DFT results

wurtzite GaN in P63mc, iron–cadmium complex (Fe_{Ga}–Cd_{Ga}) / DFT (r2SCAN) / Eb (Cd_{Ga}^{+} + Fe_{Ga}^{0} → (Cd_{Ga}–Fe_{Ga})^{+}, isolated defects minus complex): 0.69 eV / Eb (Cd_{Ga}^{0} + Fe_{Ga}^{0} → (Cd_{Ga}–Fe_{Ga})^{0}, isolated defects minus complex): 0.53 eV / Eb (Cd_{Ga}^{-} + Fe_{Ga}^{0} → (Cd_{Ga}–Fe_{Ga})^{-}, isolated defects minus complex): 0.08 eV
hexagonal La2O3, vacancy–zirconium complex (V_{La}–Zr_{La}) / hybrid DFT (HSE06) (remark: the host may rearrange around Zr_La–v_La(0); the host may rearrange around v_La(-1)) / Eb (Zr_{La}^{+} + V_{La}^{-} → (Zr_{La}–V_{La})^{0}, isolated defects minus complex): 0.93 eV
B1 MgO, vacancy–fluorine complex (V_{Mg}–F_{O}) / PBE0 / Eb (F_{O}^{+} + V_{Mg}^{+} → (F_{O}–V_{Mg})^{2+}, isolated defects minus complex): 0.36 eV / Eb (F_{O}^{+} + V_{Mg}^{0} → (F_{O}–V_{Mg})^{+}, isolated defects minus complex): 0.68 eV / Eb (F_{O}^{+} + V_{Mg}^{-} → (F_{O}–V_{Mg})^{0}, isolated defects minus complex): 1.15 eV / Eb (F_{O}^{+} + V_{Mg}^{2-} → (F_{O}–V_{Mg})^{-}, isolated defects minus complex): 1.45 eV
HfZrO4 in Pc, hydrogen–strontium complex (H_{i}–Sr_{Hf}), compositionally ordered alloy / DFT (r2SCAN) (remark: the host may rearrange around Sr_Hf–H_i(+2); the host may rearrange around Sr_Hf(+1)) / Eb (Sr_{Hf}^{+} + H_{i}^{+} → (Sr_{Hf}–H_{i})^{2+}, isolated defects minus complex): 0.26 eV
diamond cubic Si, zinc–carbon complex (Zn_{Si}–C_{Si}) / hybrid DFT (HSE06) / Eb (C_{Si}^{0} + Zn_{Si}^{0} → (C_{Si}–Zn_{Si})^{0}, isolated defects minus complex): 0.71 eV / Eb (C_{Si}^{0} + Zn_{Si}^{-} → (C_{Si}–Zn_{Si})^{-}, isolated defects minus complex): 0.67 eV / Eb (C_{Si}^{0} + Zn_{Si}^{2-} → (C_{Si}–Zn_{Si})^{2-}, isolated defects minus complex): 0.64 eV
rutile GeO2 in P42/mnm, vacancy of Ge next to interstitial H / hybrid DFT (HSE06) (remark: the host may rearrange around v_Ge–H_i(+1); v_Ge–H_i can rearrange into a lower defect; v_Ge(0) can rearrange into a lower defect; the host may rearrange around v_Ge(0); v_Ge can rearrange into a lower defect) / Eb (Fermi level at the valence band maximum, isolated defects minus complex): 1.77 eV
zinc-blende BN, nitrogen–boron divacancy (V_{N}–V_{B}) / hybrid DFT (HSE06) (remark: v_B(-3) may not be converged; v_N can rearrange into a lower defect) / Eb (V_{B}^{3-} + V_{N}^{+} → (V_{B}–V_{N})^{2-}, isolated defects minus complex): 4.07 eV
beta-Ga2O3 in C2/m, lithium–sulfur complex (Li_{i}–S_{O}) / hybrid DFT (HSE06) / Eb (Fermi level in the middle of the gap, isolated defects minus complex): 0.03 eV / Eb (Fermi level at the conduction band minimum, isolated defects minus complex): 0.03 eV / Eb (neutral pair from neutral constituents, isolated defects minus complex): 0.03 eV
bixbyite In2O3 in Ia-3, Hf on In's site next to a vacancy of O / hybrid DFT (HSE06) / Eb (Hf_{In}^{+} + V_{O}^{2+} → (Hf_{In}–V_{O})^{3+}, isolated defects minus complex): -1.02 eV / Eb (Hf_{In}^{+} + V_{O}^{+} → (Hf_{In}–V_{O})^{2+}, isolated defects minus complex): -0.82 eV / Eb (Hf_{In}^{+} + V_{O}^{+} + e⁻ → (Hf_{In}–V_{O})^{+}, isolated defects minus complex): -0.59 eV
wurtzite AlN in P63mc, scandium–hafnium complex (Sc_{Al}–Hf_{Al}) / DFT (r2SCAN) / Eb (Hf_{Al}^{+} + Sc_{Al}^{0} → (Hf_{Al}–Sc_{Al})^{+}, isolated defects minus complex): 0.02 eV / Eb (Hf_{Al}^{0} + Sc_{Al}^{0} → (Hf_{Al}–Sc_{Al})^{0}, isolated defects minus complex): 0.51 eV / Eb (Hf_{Al}^{-} + Sc_{Al}^{0} → (Hf_{Al}–Sc_{Al})^{-}, isolated defects minus complex): 0.79 eV
4H-SiC in P63mc, Mg on Si's site next to a vacancy of Si / hybrid DFT (HSE06) (remark: Mg_Si–v_Si(-1) can rearrange into a lower defect; the host may rearrange around Mg_Si–v_Si(-1); Mg_Si–v_Si can rearrange into a lower defect; v_Si can rearrange into a lower defect) / Eb (Fermi level in the middle of the gap, isolated defects minus complex): -0.32 eV
baddeleyite-type HfO2, zirconium–silicon complex (Zr_{Hf}–Si_{Hf}) / hybrid DFT (HSE06) / Eb (Fermi level at the host's own trapped hole's level, isolated defects minus complex): 0.03 eV / Eb (Fermi level in the middle of the gap, isolated defects minus complex): 0.02 eV / Eb (neutral pair from neutral constituents, isolated defects minus complex): 0.02 eV